Crystal & Symmetry & Theory & Result \\
\hline
Na$_{2}$MnP$_{2}$O$_{7}$ (sodium manganese pyrophosphate) & P-1 & r2SCAN+U & P rms displacement from equilibrium along a, ⟨u_a²⟩^(1/2), at 298 K 0.082 Å; r.m.s. amplitude of vibration of phosphorus parallel to the b axis at 298 K 0.094 Å; 298 K rms displacement ⟨u_c²⟩^(1/2) of phosphorus atoms 0.080 Å; O rms displacement from equilibrium along a, ⟨u_a²⟩^(1/2), at 298 K 0.127 Å; r.m.s. amplitude of vibration of oxygen parallel to the b axis at 298 K 0.124 Å; 298 K rms displacement ⟨u_c²⟩^(1/2) of oxygen atoms 0.127 Å \\
fluorcaphite (SrCa$_{4}$P$_{3}$O$_{12}$F) & - & r²SCAN & 298 K rms displacement ⟨u_c²⟩^(1/2) of oxygen atoms 0.096 Å; √⟨u_⊥c²⟩ of O at 298 K 0.102 Å; 298 K rms displacement ⟨u_c²⟩^(1/2) of fluorine atoms 0.165 Å; √⟨u_⊥c²⟩ of F at 298 K 0.097 Å \\
Tl$_{2}$P$_{2}$S$_{6}$ & Immm & r²SCAN & S rms displacement from equilibrium along a, ⟨u_a²⟩^(1/2), at 298 K 0.174 Å; r.m.s. amplitude of vibration of sulfur parallel to the b axis at 298 K 0.173 Å; 298 K rms displacement ⟨u_c²⟩^(1/2) of sulfur atoms 0.158 Å \\
BiO2 & C2/c & r²SCAN & Bi rms displacement from equilibrium along a, ⟨u_a²⟩^(1/2), at 298 K 0.077 Å; r.m.s. amplitude of vibration of bismuth parallel to the b axis at 298 K 0.071 Å; 298 K rms displacement ⟨u_c²⟩^(1/2) of bismuth atoms 0.076 Å; O rms displacement from equilibrium along a, ⟨u_a²⟩^(1/2), at 298 K 0.091 Å; r.m.s. amplitude of vibration of oxygen parallel to the b axis at 298 K 0.102 Å; 298 K rms displacement ⟨u_c²⟩^(1/2) of oxygen atoms 0.095 Å \\
SnMnAg$_{2}$Te$_{4}$ & I-42m & r2SCAN+rVV10 & 298 K rms displacement ⟨u_c²⟩^(1/2) of silver atoms 0.197 Å; √⟨u_⊥c²⟩ of Ag at 298 K 0.193 Å; 298 K rms displacement ⟨u_c²⟩^(1/2) of manganese atoms 0.161 Å; √⟨u_⊥c²⟩ of Mn at 298 K 0.143 Å; 298 K rms displacement ⟨u_c²⟩^(1/2) of tin atoms 0.127 Å; √⟨u_⊥c²⟩ of Sn at 298 K 0.128 Å \\
NpPS$_{4}$ & I4$_{1}$/acd & r²SCAN & 298 K rms displacement ⟨u_c²⟩^(1/2) of neptunium atoms 0.094 Å; √⟨u_⊥c²⟩ of Np at 298 K 0.103 Å; 298 K rms displacement ⟨u_c²⟩^(1/2) of phosphorus atoms 0.089 Å; √⟨u_⊥c²⟩ of P at 298 K 0.102 Å; 298 K rms displacement ⟨u_c²⟩^(1/2) of sulfur atoms 0.111 Å; √⟨u_⊥c²⟩ of S at 298 K 0.117 Å \\
BaTeSe & Cc & r2SCAN+rVV10 & Ba rms displacement from equilibrium along a, ⟨u_a²⟩^(1/2), at 298 K 0.145 Å; r.m.s. amplitude of vibration of barium parallel to the b axis at 298 K 0.137 Å; 298 K rms displacement ⟨u_c²⟩^(1/2) of barium atoms 0.131 Å; Te rms displacement from equilibrium along a, ⟨u_a²⟩^(1/2), at 298 K 0.149 Å; r.m.s. amplitude of vibration of tellurium parallel to the b axis at 298 K 0.136 Å; 298 K rms displacement ⟨u_c²⟩^(1/2) of tellurium atoms 0.145 Å \\
PtMnAsO$_{6}$ & C2/c & r2SCAN+U & As rms displacement from equilibrium along a, ⟨u_a²⟩^(1/2), at 298 K 0.052 Å; r.m.s. amplitude of vibration of arsenic parallel to the b axis at 298 K 0.051 Å; 298 K rms displacement ⟨u_c²⟩^(1/2) of arsenic atoms 0.063 Å; O rms displacement from equilibrium along a, ⟨u_a²⟩^(1/2), at 298 K 0.068 Å; r.m.s. amplitude of vibration of oxygen parallel to the b axis at 298 K 0.069 Å; 298 K rms displacement ⟨u_c²⟩^(1/2) of oxygen atoms 0.077 Å \\
NiBiB$_{3}$O$_{7}$ & Aem2 & r2SCAN+U & B rms displacement from equilibrium along a, ⟨u_a²⟩^(1/2), at 298 K 0.060 Å; r.m.s. amplitude of vibration of boron parallel to the b axis at 298 K 0.060 Å; 298 K rms displacement ⟨u_c²⟩^(1/2) of boron atoms 0.062 Å; O rms displacement from equilibrium along a, ⟨u_a²⟩^(1/2), at 298 K 0.062 Å; r.m.s. amplitude of vibration of oxygen parallel to the b axis at 298 K 0.063 Å; 298 K rms displacement ⟨u_c²⟩^(1/2) of oxygen atoms 0.070 Å \\
SrSb & P-62m & r2SCAN+rVV10 & 298 K rms displacement ⟨u_c²⟩^(1/2) of strontium atoms 0.109 Å; √⟨u_⊥c²⟩ of Sr at 298 K 0.107 Å; 298 K rms displacement ⟨u_c²⟩^(1/2) of antimony atoms 0.102 Å; √⟨u_⊥c²⟩ of Sb at 298 K 0.108 Å \\
Cr(N2H5)2(SO4)2 & P-1 & r2SCAN+rVV10 & O rms displacement from equilibrium along a, ⟨u_a²⟩^(1/2), at 298 K 0.127 Å; r.m.s. amplitude of vibration of oxygen parallel to the b axis at 298 K 0.126 Å; 298 K rms displacement ⟨u_c²⟩^(1/2) of oxygen atoms 0.137 Å \\
SnTi$_{3}$ & Cmcm & r²SCAN & Ti rms displacement from equilibrium along a, ⟨u_a²⟩^(1/2), at 298 K 0.088 Å; r.m.s. amplitude of vibration of titanium parallel to the b axis at 298 K 0.081 Å; 298 K rms displacement ⟨u_c²⟩^(1/2) of titanium atoms 0.076 Å; Sn rms displacement from equilibrium along a, ⟨u_a²⟩^(1/2), at 298 K 0.074 Å; r.m.s. amplitude of vibration of tin parallel to the b axis at 298 K 0.073 Å; 298 K rms displacement ⟨u_c²⟩^(1/2) of tin atoms 0.072 Å \\